BaCuIn [Pnma] / r²SCAN / average QTAIM charge of Ba 1.11 e / average QTAIM charge of Cu -0.68 e / average QTAIM charge of In -0.43 e